compound  space group  theory  result
tetragonal HfVPd2Si4  P4/mmm, No. 123  DFT-LDA  conventional cell volume 110.8 Å³; number of atoms in the cell 8
S2Br  Pban  r2SCAN+D4  unit-cell volume (Z = 8) 816.2 Å³; volume per atom 34.01 Å³
triclinic C12H8Br2AuN4  P-1, No. 2  DFT (r2SCAN)  volume of the unit cell 360.4 Å³; number of atoms in the cell 27
trigonal HgSbP  P3m1, No. 156  r2SCAN+rVV10  volume of the unit cell (Z = 1) 71.82 Å³